With DFT (r2SCAN), we obtain for W2CuErO8 (space group P2/c) an electronic dielectric permittivity ε_el (r2SCAN meta-GGA) of 6.33.
With PET-MAD-S 1.6 (machine-learned potential), we obtain for NbCsS2 (space group P-6m2) a lowest zone-center optical phonon frequency (negative if imaginary) of 70.25 cm⁻¹.
Calculations on W2AlNiO8 (space group P1) with hybrid DFT (HSE06) yield a max abs(m) in Ni atomic spheres of 1.67 μ_B and a max abs(m) in W atomic spheres of 0.36 μ_B.
Calculations on C9H8OS (space group P212121) with r2SCAN+rVV10 yield a main component V_zz of the EFG tensor at O of 16.4 ×10²¹ V/m², an O-site field-gradient asymmetry parameter of 0.25, an absolute value of the nuclear quadrupole coupling constant of oxygen of 10.1 MHz, a highest-frequency O NQR line of 3.00 MHz, a main component V_zz of the EFG tensor at S of -18.9 ×10²¹ V/m² and a S-site field-gradient asymmetry parameter of 0.27.
Calculations on Sc2CdS4 (space group P-42m) with DFT (PBEsol) yield a C13 of 23.73 GPa, a C33 of 33.24 GPa, a C44 of 13.56 GPa, a Poisson's ratio (Voigt–Reuss–Hill average) of 0.343, a v_L (polycrystal) of 3.689 km/s and a polycrystalline transverse sound velocity of 1.803 km/s.
Calculations on ZnY2C (space group P63/mmc) with DFT (r2SCAN) yield a closest Y–C contact distance of 2.49 Å and a closest Y–Zn contact distance of 3.16 Å.
With r2SCAN+rVV10, we obtain for PbK3Cs3I8 (space group R-3m) a theoretical minimum direct band gap of 3.94 eV and a theoretical band gap including spin-orbit coupling of 3.08 eV.
Calculations on PbCaBa2S4 (space group P2/m) with optPBE-vdW (remark: doubtful) yield a m_e* of 0.52 mₑ.
With r2SCAN+rVV10, we obtain for C13H15CuN3O5 (space group Pc) a ratio of bulk modulus to shear modulus of 2.31, a longitudinal acoustic velocity of 3.90 km/s, a sound velocity v_T (shear mode) of 2.04 km/s, a Debye-averaged speed of sound of 2.29 km/s, a θ_Debye of 322 K and a minimum lattice thermal conductivity κ_min of 1.0 W/mK.
With hybrid DFT (HSE06), we obtain for VAg2LiSe4 (space group I-42m) a theoretical minimum direct band gap of 1.33 eV and a theoretical band gap including spin-orbit coupling of 0.85 eV.
Calculations on GeVTe3 (space group R-3) with r2SCAN+rVV10 yield a ρ_calc of 5.97 g/cm³.
Calculations on NiMg3Sb (space group R3m) with r2SCAN+rVV10 yield an E_hull (compound itself excluded from the hull) of 62 meV/atom and a DOS(E_F) of 0.32 per eV per atom.
With hybrid DFT (HSE06), we obtain for MgLa2InN (space group P4/mmm) a lowest zone-center optical phonon frequency (negative if imaginary) of 46.37 cm⁻¹.
With DFT (r2SCAN), we obtain for SnHf2 (space group Pnma) an ε_2 at 0.5 eV excluding the intraband (Drude) term of 45, an ε_2 at 0.75 eV excluding the intraband (Drude) term of 41, an ε_2 at 1 eV excluding the intraband (Drude) term of 38, an ε_2 at 1.25 eV excluding the intraband (Drude) term of 29, an ε_2 at 1.5 eV excluding the intraband (Drude) term of 24 and an ε_2 at 2 eV excluding the intraband (Drude) term of 22.
With DFT (r2SCAN), we obtain for AlRh5Mg2Si2 (space group P4/mbm) a ⟨V_Bader⟩(Mg) of 5.7 Å^3, a ⟨V_Bader⟩(Rh) of 21.4 Å^3, a ⟨V_Bader⟩(Al) of 6.8 Å^3 and a ⟨V_Bader⟩(Si) of 9.9 Å^3.
With r2SCAN+rVV10, we obtain for Sr5BaTe6 (space group C2/m) an E_above_hull of 7 meV/atom, an E_coh per atom of 4.29 eV atom⁻¹, a ρ_calc of 4.88 g/cm³ and a formation energy with SOC of -2.038 eV atom⁻¹.